DFT results

tsumoite (BiTe) | LDA | cell volume V (12 atoms): 397.9 Å³ | volume per atom: 33.16 Å³
AlBP2 [P-4m2] | r2SCAN+D3(BJ) | unit cell volume: 62.56 Å³ | number of formula units Z: 1 | volume per atom: 15.64 Å³
ordered CdS0.5Te0.5 [R3m] | r2SCAN | unit cell volume (hexagonal axes): 361.4 Å³ | number of atoms in the cell: 12 | volume per atom: 30.12 Å³
Sr2BiTaO6 [P4/mmm] | MACE-MPA-0 (machine-learned potential) | unit cell volume: 156.4 Å³ | number of formula units Z: 1
Cd2SSe [P3m1] | r2SCAN | cell volume V: 108.8 Å³ | number of formula units Z: 1 | volume per atom: 27.21 Å³
ordered SnSe0.75Te0.25 [R-3m] | r2SCAN | cell volume (hexagonal axes): 681.6 Å³ | number of atoms in the cell: 24 | volume per atom: 28.40 Å³
PtAu4Cu3 [Pmmm] | r2SCAN | volume of the unit cell: 120.7 Å³ | number of formula units Z: 1 | volume per atom: 15.09 Å³
Pb3HfMn2O9 [P-3m1] | HSE06 | unit-cell volume (Z = 1): 180.6 Å³
LuScNi4O8 [C2/m] | PET-OMat-S (machine-learned potential) | unit cell volume: 327.1 Å³ | number of atoms in the cell: 28
KLaHf2O6 [Pmm2] | PET-OMat-S (machine-learned potential) | unit-cell volume: 140.9 Å³ | number of atoms in the cell: 10
CsAuO [I4/mmm] | MACE-MPA-0 (machine-learned potential) | unit cell volume (Z = 8): 684.8 Å³ | volume per atom: 28.53 Å³
Sc2In2AlN5 [R-3m] | HSE06 | volume of the unit cell (hexagonal axes): 334.7 Å³ | number of atoms in the cell: 30
YHf2SbO8 [P1] | r2SCAN | unit cell volume: 145.0 Å³ | number of atoms in the cell: 12 | volume per atom: 12.08 Å³
Ca3Cd(O2)4 [R-3] | HSE06 | volume of the conventional unit cell (hexagonal axes): 470.9 Å³ | number of atoms in the cell: 36
GaAl2BN4 [Pmn2_1] | r2SCAN | unit cell volume (Z = 2): 149.6 Å³ | volume per atom: 9.350 Å³
La2AlInO6 [R-3] | PBEsol | cell volume (hexagonal axes): 370.0 Å³ | number of atoms in the cell: 30 | volume per atom: 12.33 Å³